DFT results

At the PET-MAD-S 1.6 (machine-learned potential) level, monoclinic SnTlAlHgBr₄ (space group Cm) shows a softest optical mode frequency at q = 0 (negative if unstable) of 21.89 cm-1.
At the r2SCAN+D3(BJ) level, orthorhombic LaBrI₂ (space group Cmcm) shows a softest optical mode frequency at q = 0 (negative if unstable) of 47.64 cm-1.
According to PET-OMat-S (machine-learned potential), L12 Pd3Sn (space group Pm-3m) (+3.6% biaxial strain in the (001) plane) has a softest optical mode frequency at q = 0 (negative if unstable) of 74.43 cm-1.
According to PBEsol, antiperovskite PtCr₃N (remark: not the ground state; doubtful) has a softest optical mode frequency at q = 0 (negative if unstable) of -105.7 cm-1.
According to HSE06, Mo2TiSi3 (space group Amm2) (-0.75% uniaxial strain along [010]) has a softest optical mode frequency at q = 0 (negative if unstable) of 120.6 cm-1.
According to LDA, tetragonal Ba₄SSe₃ (space group P4/mmm) has a softest optical mode frequency at q = 0 (negative if unstable) of 38.88 cm-1.
According to r2SCAN, Mg2NF (space group I41/amd) (at 20 GPa) has a softest optical mode frequency at q = 0 (negative if unstable) of 125.9 cm-1, an isotropic average of the lattice thermal conductivity tensor at 300 K of 24.89 W/mK, a lattice contribution to the thermal conductivity normal to the c axis at 300 K of 29.89 W/mK, a phonon thermal conductivity along the c-axis at 300 K of 14.90 W/mK and a directionally averaged lattice thermal conductivity at 300 K without isotope scattering of 25.81 W/mK.
According to HSE03, tetragonal Co₂MnMg (space group P4/mmm) (remark: doubtful: it relaxed to a cell whose proportions differ from the given one's by over 8%) has a softest optical mode frequency at q = 0 (negative if unstable) of 143.1 cm-1.
According to HSE06, Sr4Zn (space group I4/m) has a softest optical mode frequency at q = 0 (negative if unstable) of 46.11 cm-1.
According to r2SCAN, monoclinic InLaSeS (space group Pm) (lattice fixed to that of LaAlSeS) has a softest optical mode frequency at q = 0 (negative if unstable) of 59.56 cm-1.
At the PBEsol level, cubic Sn₃Rh₄Nb₄Sb (space group P4̄3m) ((111) in-plane biaxial strain of +1%, no out-of-plane cell relaxation) shows a softest optical mode frequency at q = 0 (negative if unstable) of 73.07 cm-1.
At the PBEsol level, rhombohedral GeWF₆ (space group R3̄) shows a softest optical mode frequency at q = 0 (negative if unstable) of 77.03 cm-1.
According to LDA, ScGe2 (space group Cmcm) (+2.4% uniaxial strain along [001]) has a softest optical mode frequency at q = 0 (negative if unstable) of 87.55 cm-1.
According to PBEsol, CdZn3S3Se (space group R3m) has a softest optical mode frequency at q = 0 (negative if unstable) of 41.40 cm-1.
According to rVV10, oxammite (C₂H₁₀N₂O₅) (pressure: 4 GPa) has a softest optical mode frequency at q = 0 (negative if unstable) of 70.53 cm-1.
According to r2SCAN, monoclinic Bi₃In₃Cd₃SeS₂ (space group Cm) has a softest optical mode frequency at q = 0 (negative if unstable) of 28.88 cm-1.
According to r2SCAN, orthorhombic Rh₂TiHfBa₂As₄ (space group C222) (lattice fixed to that of Ba₂HfTiRh₂P₄) has a softest optical mode frequency at q = 0 (negative if unstable) of 76.32 cm-1.
At the PBEsol level, cubic Sc₆SiGeC₂ (space group Fm3̄m) (+0.8% (001) biaxial strain) shows a softest optical mode frequency at q = 0 (negative if unstable) of 84.27 cm-1.
According to PBEsol, TaMoIr2 (space group I-4m2) has a softest optical mode frequency at q = 0 (negative if unstable) of 109.8 cm-1.
At the r2SCAN level, monoclinic Nb₂Ba₂O₇ (space group C2/m) shows a softest optical mode frequency at q = 0 (negative if unstable) of 56.23 cm-1, an average high-frequency dielectric constant of 3.103 and a long-wavelength refractive index n∞ averaged over polarisation directions of 1.762.
According to PBEsol+D4, rhombohedral NaCsH₂ (space group R3m) has a softest optical mode frequency at q = 0 (negative if unstable) of 60.74 cm-1, an average high-frequency dielectric constant of 3.648, a long-wavelength refractive index n∞ averaged over polarisation directions of 1.910 and an optical anisotropy Δn (ne − no) of 0.066.
At the LDA level, ZnTiGa2 (space group P4/mmm) shows a softest optical mode frequency at q = 0 (negative if unstable) of 155.7 cm-1.
At the HSE06 level, orthorhombic CuLa (space group Cmcm) shows a softest optical mode frequency at q = 0 (negative if unstable) of 71.06 cm-1.
According to LDA, rhombohedral SnPb₂Br₆ (space group R3̄m) has a softest optical mode frequency at q = 0 (negative if unstable) of 16.72 cm-1, an average high-frequency dielectric constant of 5.572 and a long-wavelength refractive index n∞ averaged over polarisation directions of 2.360.